DFT results

We ran r²SCAN+rVV10 on CsYMgTe3 (#63) and found that its volume of the conventional unit cell (Z = 4) is 890.6 Å³.

We ran GGA-PBEsol on cubic perovskite rubidium magnesium fluoride (#221) and found that its unit-cell volume is 67.00 Å³ and its number of formula units Z is 1.

We ran r²SCAN on Sc3Ir4Si4 (#71) and found that its cell volume (22 atoms) is 344.3 Å³.

We ran r²SCAN+rVV10 on Ba6Si2I3Cl (#12) and found that its unit cell volume (24 atoms) is 991.9 Å³.

When Sr5NiPd3Zn (#36) is calculated with r²SCAN, the unit cell volume is 1111 Å³ and the number of atoms in the cell is 40.

We ran r²SCAN on Ga2IrO6 (#136) and found that its unit-cell volume is 184.0 Å³, its number of formula units Z is 2 and its volume per atom is 10.22 Å³.

We ran r²SCAN on BaCoAl4 (Pmma) and found that its cell volume is 246.5 Å³ and its number of atoms in the cell is 12.

When HfSn2 (#140) is calculated with HSE06, the unit-cell volume (Z = 4) is 308.1 Å³.

We ran r²SCAN+D4 on zirconium trichloride (#12) and found that its volume of the conventional unit cell is 417.9 Å³, its number of atoms in the cell is 16 and its volume per atom is 26.12 Å³.

When TaRuRhAl (#216) is calculated with r²SCAN, the volume of the conventional unit cell (Z = 4) is 235.5 Å³ and the volume per atom is 14.72 Å³.

When MnFe3Pt5Ni7 (#3) is calculated with GGA-PBEsol, the unit-cell volume is 197.5 Å³, the number of atoms in the cell is 16 and the volume per atom is 12.34 Å³.

We ran Stillinger-Weber (force field) on CdZnSSe (#160) and found that its volume of the conventional unit cell (hexagonal axes) is 285.9 Å³ and its number of atoms in the cell is 12.

When PbGeO4 (P21/c) is calculated with LDA, the cell volume V is 127.2 Å³ and the number of atoms in the cell is 12.

We ran GGA-PBEsol on Mg2Ni20B7 (#225) and found that its unit cell volume (Z = 4) is 1111 Å³.

We ran SevenNet-0 (machine-learned potential) on Mg2Hf2SnO8 (#12) and found that its unit cell volume (26 atoms) is 336.4 Å³.

We ran MACE-MPA-0 (machine-learned potential) on LaRu3As2 (#191) and found that its volume of the unit cell is 106.6 Å³, its number of formula units Z is 1 and its volume per atom is 17.77 Å³.

When Ti6C2O (#136) is calculated with CHGNet 0.3.0 (machine-learned potential), the conventional cell volume is 233.9 Å³ and the number of formula units Z is 2.

We ran MS2 on willemite-II Si3N4 (I-43d) and found that its conventional cell volume (Z = 4) is 267.0 Å³.

When Nb3Co2NiSi3 (#156) is calculated with MACE-MPA-0 (machine-learned potential), the cell volume is 137.7 Å³, the number of formula units Z is 1 and the volume per atom is 15.30 Å³.

When C10H14Cu2N4O8 (#2) is calculated with r²SCAN+rVV10, the volume of the conventional unit cell is 678.7 Å³ and the number of atoms in the cell is 76.

We ran MACE-MPA-0 (machine-learned potential) on SrRhO4 (#15) and found that its volume of the conventional unit cell is 369.1 Å³, its number of formula units Z is 4 and its volume per atom is 15.38 Å³.

When Sc2SiSe (Cmcm) is calculated with GGA-PBEsol, the unit cell volume is 297.8 Å³ and the number of formula units Z is 4.

When SnSi4C5 (#44) is calculated with r²SCAN, the cell volume V is 226.2 Å³ and the number of atoms in the cell is 20.

When Ta2WZrSi4 (#25) is calculated with r²SCAN, the conventional cell volume (Z = 1) is 129.7 Å³.

When ScPd (#221) is calculated with LDA, the conventional cell volume (2 atoms) is 33.68 Å³.

When TiCu2Al2 (#139) is calculated with SCAN+rVV10, the unit cell volume (10 atoms) is 138.2 Å³.

We ran r²SCAN on LaAlSn2 (#164) and found that its unit cell volume (8 atoms) is 228.0 Å³.

When CsCuMgTe3 (Cmcm) is calculated with optB86b-vdW, the volume of the conventional unit cell (Z = 4) is 720.2 Å³.

When Mn2SnGe (#107) is calculated with GGA-PBEsol, the unit cell volume is 117.6 Å³, the number of atoms in the cell is 8 and the volume per atom is 14.70 Å³.

We ran r²SCAN on Cu2CoTiS4 (I-42m) and found that its unit cell volume (16 atoms) is 295.7 Å³.

When A15 Zr3Au (#223) is calculated with vdW-DF2, the unit-cell volume is 180.3 Å³ and the number of atoms in the cell is 8.

We ran GGA-PBEsol on Mg8In6AlCd (#139) and found that its cell volume V is 698.1 Å³ and its number of atoms in the cell is 32.